Simulation summary

compound & symmetry & functional & result \\
\hline
Mg$_{2}$NiPt & Fm$\bar{3}$m & r2SCAN & formation energy relative to the convex hull 46 meV/atom; E$_{coh}$ 3.97 eV per atom; DOS at E$_{F}$ 0.34 per eV per atom; unrenormalised electronic heat capacity coefficient 3.24 mJ/(mol K²); theoretical density 8.55 g/cm³; SOC-corrected formation energy -0.510 eV per atom \\
Mg6In2N & Fm-3m & r2SCAN & formation energy relative to the convex hull 38 meV/atom; E$_{coh}$ 2.51 eV per atom; DOS at E$_{F}$ 0.39 per eV per atom; unrenormalised electronic heat capacity coefficient 8.28 mJ/(mol K²); theoretical density 3.75 g/cm³ \\
Sr$_{5}$MgGa$_{2}$ & I4/mcm & r2SCAN & formation energy relative to the convex hull 18 meV/atom; E$_{coh}$ 2.31 eV per atom; DOS at E$_{F}$ 0.86 per eV per atom; unrenormalised electronic heat capacity coefficient 16.24 mJ/(mol K²); theoretical density 3.24 g/cm³ \\
Y$_{5}$SbTe$_{5}$ & C2/m & r2SCAN+rVV10 & formation energy relative to the convex hull 0.0 meV/atom; E$_{coh}$ 5.00 eV per atom; DOS at E$_{F}$ 0.32 per eV per atom; unrenormalised electronic heat capacity coefficient 8.2 mJ/(mol K²); theoretical density 5.80 g/cm³; SOC-corrected formation energy -1.622 eV per atom \\
La$_{3}$C$_{2}$Br$_{3}$ & C222$_{1}$ & r2SCAN+rVV10 & formation energy relative to the convex hull 0.0 meV/atom; E$_{coh}$ 5.58 eV per atom; DOS at E$_{F}$ 0.12 per eV per atom; unrenormalised electronic heat capacity coefficient 2.24 mJ/(mol K²); theoretical density 5.34 g/cm³ \\
TaRh$_{5}$Al$_{4}$ & P4/mmm & r2SCAN & formation energy relative to the convex hull 0.0 meV/atom; E$_{coh}$ 6.00 eV per atom; DOS at E$_{F}$ 0.26 per eV per atom; unrenormalised electronic heat capacity coefficient 6.1 mJ/(mol K²); theoretical density 9.77 g/cm³; SOC-corrected formation energy -1.047 eV per atom \\
La$_{4}$RuAu$_{3}$ & Pm & r2SCAN & formation energy relative to the convex hull 0.0 meV/atom; E$_{coh}$ 4.78 eV per atom; DOS at E$_{F}$ 0.76 per eV per atom; unrenormalised electronic heat capacity coefficient 14.32 mJ/(mol K²); theoretical density 9.66 g/cm³; SOC-corrected formation energy -0.762 eV per atom \\
Sr8RuIr3O16 & I-4 & r2SCAN & formation energy relative to the convex hull 3 meV/atom; E$_{coh}$ 5.36 eV per atom; DOS at E$_{F}$ 0.04 per eV per atom; unrenormalised electronic heat capacity coefficient 2.8 mJ/(mol K²); theoretical density 7.01 g/cm³; SOC-corrected formation energy -2.254 eV per atom \\
MgIn$_{4}$Sn$_{3}$ & Immm & r2SCAN & formation energy relative to the convex hull 122 meV/atom; E$_{coh}$ 2.56 eV per atom; DOS at E$_{F}$ 0.41 per eV per atom; unrenormalised electronic heat capacity coefficient 7.68 mJ/(mol K²); theoretical density 6.60 g/cm³; SOC-corrected formation energy 0.073 eV per atom \\
ZrPd & Cmcm & r2SCAN & formation energy relative to the convex hull 0.0 meV/atom; E$_{coh}$ 5.58 eV per atom; DOS at E$_{F}$ 0.51 per eV per atom; unrenormalised electronic heat capacity coefficient 2.40 mJ/(mol K²); theoretical density 8.63 g/cm³ \\
ZrTa$_{2}$C$_{3}$ & Immm & r2SCAN & formation energy relative to the convex hull 11 meV/atom; E$_{coh}$ 8.22 eV per atom; DOS at E$_{F}$ 0.27 per eV per atom; unrenormalised electronic heat capacity coefficient 3.90 mJ/(mol K²); theoretical density 11.6 g/cm³; SOC-corrected formation energy -0.811 eV per atom \\
La$_{6}$GeP$_{2}$Se$_{3}$ & C2/m & r2SCAN+rVV10 & formation energy relative to the convex hull 2 meV/atom; E$_{coh}$ 5.70 eV per atom; DOS at E$_{F}$ 0.34 per eV per atom; unrenormalised electronic heat capacity coefficient 9.5 mJ/(mol K²); theoretical density 5.86 g/cm³ \\
Sr$_{4}$Au$_{2}$Bi$_{5}$ & P2/m & r2SCAN+rVV10 & formation energy relative to the convex hull 128 meV/atom; E$_{coh}$ 3.27 eV per atom; DOS at E$_{F}$ 0.40 per eV per atom; unrenormalised electronic heat capacity coefficient 10.3 mJ/(mol K²); theoretical density 8.69 g/cm³; SOC-corrected formation energy -0.727 eV per atom \\
Ni$_{12}$InSn$_{3}$ & P4/mmm & r2SCAN & formation energy relative to the convex hull 23 meV/atom; E$_{coh}$ 4.36 eV per atom; DOS at E$_{F}$ 0.63 per eV per atom; unrenormalised electronic heat capacity coefficient 23.5 mJ/(mol K²); theoretical density 9.70 g/cm³; SOC-corrected formation energy -0.106 eV per atom \\
Sc$_{8}$P$_{3}$NSe$_{4}$ & R$\bar{3}$m & r2SCAN & formation energy relative to the convex hull 85 meV/atom; E$_{coh}$ 5.39 eV per atom; DOS at E$_{F}$ 0.39 per eV per atom; unrenormalised electronic heat capacity coefficient 14.7 mJ/(mol K²); theoretical density 4.37 g/cm³ \\
Ba4SrAu2 & Ima2 & r2SCAN & formation energy relative to the convex hull 58 meV/atom; E$_{coh}$ 2.84 eV per atom; DOS at E$_{F}$ 0.80 per eV per atom; unrenormalised electronic heat capacity coefficient 13.23 mJ/(mol K²); theoretical density 5.02 g/cm³; SOC-corrected formation energy -0.438 eV per atom \\
YPdGe$_{2}$ & Cmcm & r2SCAN & formation energy relative to the convex hull 45 meV/atom; E$_{coh}$ 4.75 eV per atom; DOS at E$_{F}$ 0.30 per eV per atom; unrenormalised electronic heat capacity coefficient 2.80 mJ/(mol K²); theoretical density 7.30 g/cm³ \\
Hf2S3 & C2/m & r2SCAN & formation energy relative to the convex hull 5 meV/atom; E$_{coh}$ 6.08 eV per atom; DOS at E$_{F}$ 0.40 per eV per atom; unrenormalised electronic heat capacity coefficient 4.70 mJ/(mol K²); theoretical density 7.61 g/cm³; SOC-corrected formation energy -1.755 eV per atom \\
TaVFe$_{2}$ & P4/mmm & r2SCAN & formation energy relative to the convex hull 108 meV/atom; E$_{coh}$ 5.52 eV per atom; DOS at E$_{F}$ 0.81 per eV per atom; unrenormalised electronic heat capacity coefficient 7.64 mJ/(mol K²); theoretical density 10.56 g/cm³; SOC-corrected formation energy -0.034 eV per atom \\
Ni2Pt8Cu & C2/m & r2SCAN & formation energy relative to the convex hull 26 meV/atom; E$_{coh}$ 5.43 eV per atom; DOS at E$_{F}$ 0.85 per eV per atom; unrenormalised electronic heat capacity coefficient 22.0 mJ/(mol K²); theoretical density 18.4 g/cm³; SOC-corrected formation energy -0.085 eV per atom \\
HfNiPd & Amm2 & r2SCAN & formation energy relative to the convex hull 96 meV/atom; E$_{coh}$ 5.61 eV per atom; DOS at E$_{F}$ 0.43 per eV per atom; unrenormalised electronic heat capacity coefficient 3.06 mJ/(mol K²); theoretical density 12.42 g/cm³; SOC-corrected formation energy -0.578 eV per atom \\
Ba$_{2}$IrPt$_{3}$Sb$_{4}$ & P$\bar{4}$m2 & r2SCAN & formation energy relative to the convex hull 54 meV/atom; E$_{coh}$ 4.63 eV per atom; DOS at E$_{F}$ 0.57 per eV per atom; unrenormalised electronic heat capacity coefficient 13.4 mJ/(mol K²); theoretical density 10.6 g/cm³; SOC-corrected formation energy -0.763 eV per atom \\
WCoRu$_{2}$ & P4/mmm & r2SCAN & formation energy relative to the convex hull 86 meV/atom; E$_{coh}$ 6.27 eV per atom; DOS at E$_{F}$ 0.76 per eV per atom; unrenormalised electronic heat capacity coefficient 7.20 mJ/(mol K²); theoretical density 13.9 g/cm³; SOC-corrected formation energy 0.057 eV per atom \\
Mg$_{3}$AuIn & C2/m & r2SCAN & formation energy relative to the convex hull 64 meV/atom; E$_{coh}$ 2.49 eV per atom; DOS at E$_{F}$ 0.31 per eV per atom; unrenormalised electronic heat capacity coefficient 3.70 mJ/(mol K²); theoretical density 5.93 g/cm³; SOC-corrected formation energy -0.308 eV per atom \\